Within r2SCAN meta-GGA, a pair made of Si on a lattice site and Bi on a lattice site in diamond-cubic Ge (Fd-3m, #227) is found to have a lowest energy found at a separation of 4.01 Å relative to the nearest-neighbor pair (charge state +1) of -0.04 eV, a lowest energy found at a separation of 4.71 Å relative to the nearest-neighbor pair (charge state +1) of -0.03 eV and a lowest energy found at a separation of 5.68 Å relative to the nearest-neighbor pair (charge state +1) of -0.04 eV. A pair made of a Nb substitutional on Mo and a N substitutional on S in 2H-MoS2 (P63/mmc, #194) was studied in r2SCAN meta-GGA, where its lowest energy found at a separation of 3.98 Å relative to the nearest-neighbor pair (charge state -2) equals -0.11 eV, its lowest energy found at a separation of 4.61 Å relative to the nearest-neighbor pair (charge state -2) equals -0.40 eV and its lowest energy found at a separation of 5.08 Å relative to the nearest-neighbor pair (charge state -2) equals -0.11 eV. A pair made of a C substitutional on N and an Al substitutional on Si in sinoite (Si2N2O) was studied in r2SCAN meta-GGA, where its lowest energy found at a separation of 3.21 Å relative to the nearest-neighbor pair (charge state -2) equals -0.84 eV, its lowest energy found at a separation of 3.23 Å relative to the nearest-neighbor pair (charge state -2) equals -0.84 eV, its lowest energy found at a separation of 3.47 Å relative to the nearest-neighbor pair (charge state -2) equals -0.83 eV, its lowest energy found at a separation of 3.89 Å relative to the nearest-neighbor pair (charge state -2) equals -0.90 eV and its lowest energy found at a separation of 3.9 Å relative to the nearest-neighbor pair (charge state -2) equals -0.90 eV. A pair made of Si on a lattice site and Ge on a lattice site in cubic C (Fd-3m, #227) was studied in r2SCAN meta-GGA, where its lowest energy found at a separation of 2.52 Å relative to the nearest-neighbor pair (charge state 0) equals -2.93 eV, its lowest energy found at a separation of 2.95 Å relative to the nearest-neighbor pair (charge state 0) equals -3.01 eV and its lowest energy found at a separation of 3.56 Å relative to the nearest-neighbor pair (charge state 0) equals -2.80 eV. A pair made of a B vacancy defect and a S substitutional on N in c-BN was studied in r2SCAN meta-GGA, where its lowest energy found at a separation of 2.99 Å relative to the nearest-neighbor pair (charge state -2) equals 2.19 eV. Within r2SCAN meta-GGA, a pair made of a Sn substitutional on Hf and a Mg substitutional on Hf in monoclinic HfO2 (P21/c, #14) is found to have a lowest energy found at a separation of 4.54 Å relative to the nearest-neighbor pair (charge state -2) of 0.03 eV. Within r2SCAN meta-GGA, Si on Al's site next to a vacancy of O in α-Al2O3 (R-3c) (remark: Si_Al–v_O can rearrange into a lower defect) is found to have a lowest energy found at a separation of 3.22 Å relative to the nearest-neighbor pair (charge state +3) of -0.05 eV, a lowest energy found at a separation of 3.43 Å relative to the nearest-neighbor pair (charge state +3) of -0.05 eV, a lowest energy found at a separation of 3.56 Å relative to the nearest-neighbor pair (charge state +3) of -0.09 eV, a lowest energy found at a separation of 3.86 Å relative to the nearest-neighbor pair (charge state +3) of 0.01 eV, a lowest energy found at a separation of 4.16 Å relative to the nearest-neighbor pair (charge state +3) of -0.02 eV and a lowest energy found at a separation of 4.33 Å relative to the nearest-neighbor pair (charge state +3) of -0.07 eV. A pair made of an O vacancy defect and an Al substitutional on Zn in wurtzite ZnO (P63mc, #186) was studied in r2SCAN meta-GGA, where its lowest energy found at a separation of 3.23 Å relative to the nearest-neighbor pair (charge state +3) equals -0.30 eV, its lowest energy found at a separation of 3.79 Å relative to the nearest-neighbor pair (charge state +3) equals -0.43 eV and its lowest energy found at a separation of 4.57 Å relative to the nearest-neighbor pair (charge state +3) equals -0.46 eV.